## tetragonal La2IrAu3Ge4 (space group P4mm)
PBEsol with spin–orbit coupling results
superconducting gap parameter Δ: 0.055 meV
London penetration length: 58 nm
SC coherence length (ξ): 1600 nm
renormalized Sommerfeld coefficient γ0(1 + λep): 12 mJ/(K² mol of formula units)
density of states at the Fermi level for both spins: 0.34 per eV per atom
ħΩ_p: 4.1 eV

## orthorhombic LaNi12B6 (space group Cmc2_1)
r²SCAN results
electronic density of states at the Fermi level N(EF): 0.43 per eV per atom

## orthorhombic HgZn3S4 (space group Amm2), Ima2 ordered phase
DFT-LDA results
computed VBM–CBM gap: 0.8 eV

## Mn5B2Ga (space group I4/mcm), on the lattice of Mn5B2Si
PBEsol+DMFT results
largest persistent d-electron local moment in the paramagnet: 1.048 μ_B
maximum short-time (τ = 0) d-shell moment: 2.186 μ_B
quasiparticle mass renormalization: 2.434

## rhombohedral BaAu12Al6 (space group R-3m)
r²SCAN results
mean atomic volume: 19 Å3/atom

## BaAl4Se7 (space group Pc), on the r2SCAN+rVV10 structure
DD-RSH-CAM with spin-orbit coupling results
computed Eg^dir: 3.87 eV

## orthorhombic Ir3Ga2B (space group Pmm2)
r²SCAN results
Ir 5d partial density of states at the Fermi level per eV per Ir atom: 0.31
Ga 4s partial density of states at the Fermi level per eV per Ga atom: 0.016
Ga 4p partial density of states at the Fermi level per eV per Ga atom: 0.11
B 2p partial density of states at the Fermi level per eV per B atom: 0.11

## hexagonal NaCdBi (space group P6_3mc), (0001)-oriented surface
r2SCAN+rVV10 results
E_surf: 0.4 J/m^2

## trigonal MgCdPdF6 (space group P-31c)
r²SCAN results
energy above the convex hull: 42 meV per atom
cohesive energy of the solid: 3.89 eV/atom
volumetric mass density: 5.00 g/cc

## orthorhombic SrLaAuSe2S (space group Cmcm)
r2SCAN+rVV10 results
average Bader volume of Sr: 19.4 Å³
average Bader volume of La: 20.7 Å³
average Bader volume of Au: 23.6 Å³
average Bader volume of Se: 32.2 Å³
average Bader volume of S: 25.7 Å³

## orthorhombic Rb2LiGaAs2 (space group Ibam)
r2SCAN+rVV10 results
energy above the convex hull: 0.0 meV per atom
cohesive energy of the solid: 2.77 eV/atom
volumetric mass density: 4.15 g/cc

## tetragonal TaCuAl4 (space group P4/mmm)
MACE-MPA-0 (machine-learned potential) results
remark: without LO-TO splitting
highest Γ-point phonon frequency: 303 cm^-1